Computed values

compound; symmetry; method; remark; result
Y4FeZn3; P4/mmm; HSE06; "doubtful: the cell isn't fully relaxed; another spin order may be lower"; total magnetic moment 1.5 μB per formula unit
LiVF3; R-3; MS2; -; net moment 0.00 μB/formula unit
Al3PS3; Pmn21; r²SCAN+rVV10; -; magnetic moment 0.00 μB/formula unit
MnPdGe; P-62m; PBEsol; -; net moment 3.36 μB/formula unit
Ag8InAl7S16; I-4; r2SCAN; -; total magnetic moment per formula unit 0.00 μB
Li3CrS4; P-43m; HSEsol; another spin order may be lower; magnetic moment 1.00 μB/formula unit
TlBa2RuO6; C2/m; r2SCAN; -; magnetic moment per formula unit 0.00 μB
BiTiBO5; P21/c; r2SCAN; -; total magnetic moment 0.00 μB/formula unit
GdMnSi; P4/nmm; PBEsol; -; magnetic moment per formula unit 9.22 μB
BaEr2PdO5; Immm; HSEsol; another spin order may be lower; net moment per formula unit 7.2 μB
Sc2WO6; Pbcn; r²SCANh; -; total magnetic moment per formula unit 0.00 μB
ScTeI; Pmmn; r²SCAN+D3; -; total magnetic moment per formula unit 0.00 μB
Ga3SiCN3; P3m1; r²SCAN+rVV10; -; total magnetic moment per formula unit 0.00 μB
Y4CoTe; Pnma; r²SCAN+rVV10; -; net moment 0.00 μB/formula unit
ZrSnW2N6; P1; r²SCAN+rVV10; -; magnetic moment 0.00 μB/formula unit
Ce3Th2O9; Cm; r²SCAN+U; -; total magnetic moment per formula unit 2.00 μB
MoNiP2; P63/mmc; r2SCAN; -; magnetic moment 0.00 μB per formula unit
LiInGa; Pnma; r2SCAN; -; total spin moment 0.00 μB/formula unit
W4ReN3; P3m1; r2SCAN; -; magnetic moment 0.00 μB per formula unit
LiCe3Pu3S8; R-3m; r2SCAN; -; total magnetic moment per formula unit 0.00 μB
Mn3Fe5; P4/mmm; r2SCAN; -; magnetic moment per formula unit 16.44 μB
YZnGe; P63/mmc; r2SCAN; -; total magnetic moment 0.00 μB per formula unit
Ru5Co2Ni; R-3m; PBEsol; another spin order may be lower; total spin moment 2.51 μB/formula unit
CrVS4; P2/m; PBE+D3(BJ); another spin order may be lower; magnetic moment 1.65 μB per formula unit
PbCuPt2O6; Cmmm; LDA; -; total magnetic moment per formula unit 0.00 μB
Ba4PtO6; R-3c; r2SCAN; -; net magnetic moment 0.00 μB/formula unit
Zr3Co2PtAl3; P-62m; r2SCAN; -; total magnetic moment 0.00 μB/formula unit
Na2Mg5Al18O32F2; R-3m; r2SCAN; -; total magnetic moment per formula unit 0.00 μB
AgCuCoO2; Pnma; r2SCAN; another spin order may be lower; total magnetic moment 2.67 μB/formula unit
NaSrN; C2/m; r²SCAN+rVV10; -; net moment per formula unit 0.00 μB
CaNiPt; Imma; r2SCAN; -; total magnetic moment 0.00 μB/formula unit
Li2MgF4; Fd-3m; r2SCAN; -; net magnetic moment 0.00 μB/formula unit